Task: estimate the r²SCAN result for Na3RhCl6 in P-31c.
Answer: α_e 7.53 and averaged LO-phonon energy E_LO 25 meV

Task: estimate the r²SCAN result for triclinic Ag₂CdZn₃Ga₂S₈ in P1.
Answer: α_e 0.496, polaronic binding energy of a conduction electron 19 meV, electron polaron effective mass 0.20 m_e, hole Fröhlich coupling constant 1.17, polaronic binding energy of a hole 46 meV and averaged LO-phonon energy E_LO 38 meV

Task: estimate the r²SCAN+rVV10 and r²SCAN result for trigonal BaSr₂S₃ in P3̄m1.
Answer: α_e 1.89, polaronic binding energy of a conduction electron 67 meV, electron polaron effective mass 0.65 m_e, hole Fröhlich coupling constant 2.56, polaronic binding energy of a hole 92 meV and polaronic hole mass 1.4 m_e

Q: What does r²SCAN give for hambergite (Be₂(BO₃)(OH))?
A: The α_e is 1.40, the polaronic binding energy of a conduction electron is 187 meV, the electron polaron effective mass is 0.73 m_e, the hole Fröhlich coupling constant is 3.73 and the averaged LO-phonon energy E_LO is 131 meV.

Q: What does r²SCAN give for rhombohedral Ba₂SrTeO₆ in R3̄?
A: The α_e is 2.61, the polaronic binding energy of a conduction electron is 129 meV, the electron polaron effective mass is 0.81 m_e, the hole Fröhlich coupling constant is 7.56 and the averaged LO-phonon energy E_LO is 48 meV.

Q: What does r²SCAN give for cubic strontium nitride fluoride in Fd3̄m?
A: The α_e is 2.03, the polaronic binding energy of a conduction electron is 98 meV, the electron polaron effective mass is 0.59 m_e and the averaged LO-phonon energy E_LO is 47 meV.

Q: What does r²SCAN+rVV10 and r²SCAN give for rhombohedral NaSmTe₂ in R3̄m?
A: The α_e is 1.39, the polaronic binding energy of a conduction electron is 30 meV, the electron polaron effective mass is 0.56 m_e, the hole Fröhlich coupling constant is 1.44, the polaronic binding energy of a hole is 31 meV and the polaronic hole mass is 0.69 m_e.

Task: estimate the r²SCAN result for AgZn2AlSe4 in I-42m.
Answer: α_e 0.394, polaronic binding energy of a conduction electron 12 meV, electron polaron effective mass 0.15 m_e, hole Fröhlich coupling constant 0.852, polaronic binding energy of a hole 26 meV and averaged LO-phonon energy E_LO 31 meV

Q: What does r²SCAN give for InV3O9 in C2/c?
A: The α_e is 5.16, the polaronic binding energy of a conduction electron is 341 meV and the averaged LO-phonon energy E_LO is 61 meV.

Q: What does r²SCAN give for orthorhombic cadmium germanium nitride in Pna2₁?
A: The α_e is 0.423, the polaronic binding energy of a conduction electron is 31 meV, the electron polaron effective mass is 0.17 m_e and the averaged LO-phonon energy E_LO is 72 meV.

Q: What does r²SCAN give for orthorhombic Y₃NbO₇ in C222₁?
A: The α_e is 3.29, the polaronic binding energy of a conduction electron is 252 meV, the hole Fröhlich coupling constant is 3.86, the polaronic binding energy of a hole is 297 meV and the polaronic hole mass is 5.3 m_e.

Task: estimate the r²SCAN result for monoclinic Ge₂OF₅ in C2/m.
Answer: α_e 4.57, polaronic binding energy of a conduction electron 217 meV, electron polaron effective mass 1.9 m_e, hole Fröhlich coupling constant 10.8 and averaged LO-phonon energy E_LO 44 meV

Q: What does r²SCAN give for CaZrN2 in R-3m?
A: The α_e is 0.856, the polaronic binding energy of a conduction electron is 61 meV, the electron polaron effective mass is 0.37 m_e, the hole Fröhlich coupling constant is 1.03, the polaronic binding energy of a hole is 74 meV and the polaronic hole mass is 0.63 m_e.

Task: estimate the r²SCAN+rVV10 and r²SCAN result for monoclinic Sn₂OF₂ in C2/m.
Answer: α_e 2.85, polaronic binding energy of a conduction electron 119 meV, electron polaron effective mass 1.5 m_e, hole Fröhlich coupling constant 3.82, polaronic binding energy of a hole 162 meV and averaged LO-phonon energy E_LO 40 meV

Q: What does r²SCAN+rVV10 and r²SCAN give for rhombohedral LiC₃O₃N₃H₃Cl in R3m?
A: The α_e is 4.14, the polaronic binding energy of a conduction electron is 330 meV, the hole Fröhlich coupling constant is 5.27, the polaronic binding energy of a hole is 421 meV and the averaged LO-phonon energy E_LO is 75 meV.

Task: estimate the r²SCAN result for Bi2NbO5F in Pca21.
Answer: α_e 2.64, polaronic binding energy of a conduction electron 159 meV, electron polaron effective mass 1.7 m_e and averaged LO-phonon energy E_LO 61 meV

Q: What does r²SCAN give for monoclinic BiSiF₇ in P2₁?
A: The α_e is 6.30, the hole Fröhlich coupling constant is 9.42 and the averaged LO-phonon energy E_LO is 51 meV.

Task: estimate the r²SCAN result for cubic TiMnIrSi in F4̄3m.
Answer: α_e 0.250, polaronic binding energy of a conduction electron 12 meV, electron polaron effective mass 0.50 m_e, hole Fröhlich coupling constant 0.244, polaronic binding energy of a hole 12 meV and polaronic hole mass 0.51 m_e

Q: What does r²SCAN+rVV10 and r²SCAN give for In2Te5 in I4/m?
A: The α_e is 0.600, the polaronic binding energy of a conduction electron is 11 meV, the electron polaron effective mass is 0.39 m_e, the hole Fröhlich coupling constant is 0.662, the polaronic binding energy of a hole is 12 meV and the polaronic hole mass is 0.46 m_e.

Task: estimate the r²SCAN result for tetragonal NaLi₃(NH₂)₄ in I4̄.
Answer: α_e 2.44, polaronic binding energy of a conduction electron 159 meV, electron polaron effective mass 0.90 m_e, hole Fröhlich coupling constant 9.66 and averaged LO-phonon energy E_LO 63 meV

Task: estimate the r²SCAN result for NaAlSi3O8 in P-1.
Answer: α_e 2.77, polaronic binding energy of a conduction electron 182 meV, electron polaron effective mass 0.87 m_e, hole Fröhlich coupling constant 10.0 and averaged LO-phonon energy E_LO 63 meV

Q: What does r²SCAN+rVV10 and r²SCAN give for orthorhombic arsenic dioxide in Pnma?
A: The α_e is 2.87, the polaronic binding energy of a conduction electron is 171 meV, the electron polaron effective mass is 2.0 m_e, the hole Fröhlich coupling constant is 6.92 and the averaged LO-phonon energy E_LO is 57 meV.

Q: What does r²SCAN+rVV10 and r²SCAN give for Sr2SnS4 in Ama2?
A: The α_e is 1.81, the polaronic binding energy of a conduction electron is 52 meV, the electron polaron effective mass is 0.67 m_e and the averaged LO-phonon energy E_LO is 28 meV.

Task: estimate the r²SCAN result for rhombohedral GaRhO₃ in R3̄.
Answer: α_e 1.03, polaronic binding energy of a conduction electron 69 meV, electron polaron effective mass 1.1 m_e and averaged LO-phonon energy E_LO 66 meV

Q: What does r²SCAN give for rock-salt NaCl in Fm3̄m?
A: The α_e is 3.03, the polaronic binding energy of a conduction electron is 103 meV, the electron polaron effective mass is 0.76 m_e, the hole Fröhlich coupling constant is 7.64 and the averaged LO-phonon energy E_LO is 32 meV.

Q: What does r²SCAN give for yavapaiite-type BaSn(PO₄)₂?
A: The α_e is 4.01, the polaronic binding energy of a conduction electron is 183 meV, the electron polaron effective mass is 1.7 m_e and the averaged LO-phonon energy E_LO is 43 meV.

Task: estimate the r²SCAN result for MgScGaS4 in Pnma.
Answer: α_e 1.92, polaronic binding energy of a conduction electron 90 meV, electron polaron effective mass 2.0 m_e, hole Fröhlich coupling constant 1.64, polaronic binding energy of a hole 77 meV and polaronic hole mass 1.4 m_e

Task: estimate the r²SCAN result for tetragonal rubidium tetrafluoroaurate(III) in I4/mcm.
Answer: α_e 11.8 and averaged LO-phonon energy E_LO 21 meV

Task: estimate the r²SCAN+rVV10 and r²SCAN result for cubic ordered InAs₀.₇₅P₀.₂₅ in P4̄3m.
Answer: α_e 0.053, polaronic binding energy of a conduction electron 1.7 meV, electron polaron effective mass 0.026 m_e, hole Fröhlich coupling constant 0.203, polaronic binding energy of a hole 6.6 meV and polaronic hole mass 0.48 m_e

Task: estimate the r²SCAN result for triclinic BaP₈ in P1̄.
Answer: α_e 0.512, polaronic binding energy of a conduction electron 8.3 meV, electron polaron effective mass 0.69 m_e, hole Fröhlich coupling constant 0.577, polaronic binding energy of a hole 9.4 meV and polaronic hole mass 0.87 m_e

Task: estimate the r²SCAN+rVV10 and r²SCAN result for tetragonal AgGaGeSe₄ in I4̄.
Answer: α_e 0.422, polaronic binding energy of a conduction electron 10 meV, electron polaron effective mass 0.23 m_e, hole Fröhlich coupling constant 1.15, polaronic binding energy of a hole 28 meV and polaronic hole mass 1.8 m_e

Q: What does r²SCAN give for trigonal ordered Ge₀.₂₅Si₀.₇₅O₂ in P3₂21?
A: The α_e is 1.81, the polaronic binding energy of a conduction electron is 169 meV, the electron polaron effective mass is 0.78 m_e and the averaged LO-phonon energy E_LO is 91 meV.